Compound & Symmetry & System & Theory & Result \\
\hline
Ca3Si8P14 & P21/c, no. 14 & O(P), atomic position 4e: 0.41, 0.1, 0.29 & hybrid DFT (HSE06) & E(−1/+1) - E_VBM 0.52 eV; E_CBM - E(−1/+1) 1.00 eV \\
magnesium heptaboride (MgB7) & Imma, no. 74 & V(B), Wyck. 8h, x/a = 0, y/b = 0.08, z/c = 0.18 & hybrid DFT (HSE06) & E(−2/−1) - E_VBM 1.31 eV; E_CBM - E(−2/−1) 0.85 eV \\